First-principles data

Ca6GaN5 [No. 193], Li_Ca defect; r2SCAN with HSE06 band edges; PL FWHM (300 K, electron capture, initial charge 0) 0.39 eV